Calculated properties

Cd1 Li2 Si1 Te4 (I-4) by HSE06+D3 → unit cell volume 459.7 Å³, number of atoms in the cell 16
Si2 Sn1 (C2/m) by DFT (LDA) → unit cell volume 281.2 Å³, number of atoms in the cell 12